Sr2Ca2Ru4SiGe3 [I4mm], +2.4% biaxial strain in the (001) plane by DFT (PBEsol) → softest optical mode frequency at q = 0 (negative if unstable) 94.15 cm-1
VPt [P4/mmm], +2% uniaxial strain along [001], other dimensions held by PET-OMat-S (machine-learned potential) → softest optical mode frequency at q = 0 (negative if unstable) 153.3 cm-1
beta-V2O5, +2.4% uniaxial strain along [100] by PET-MAD-S 1.6+D3(BJ) (machine-learned potential) → softest optical mode frequency at q = 0 (negative if unstable) 92.02 cm-1
InGa3P2As2 [Cm] by DFT (PBEsol) → softest optical mode frequency at q = 0 (negative if unstable) 57.07 cm-1